DFT results

crystal, space group, method, thermal expansion coefficient along the a axis at room temperature [×10⁻⁶ K⁻¹], axial thermal expansivity (1/b)(db/dT) at room temperature [×10⁻⁶ K⁻¹], αc(300 K) [×10⁻⁶ K⁻¹]
monoclinic O₁₂ScY₇, "C2/c, no. 15", r2SCAN, 6.7, 6.7, 7.1
tetragonal Al₄BaO₁₂Sb₂, "I4/m, no. 87", r2SCAN, 6.0, 6.0, 5.7